First-principles data

ordered Si₀.₇₅Ge₀.₂₅ in Cc, no. 9; LDA; conventional cell volume (16 atoms) 296.6 Å³; volume per atom 18.54 Å³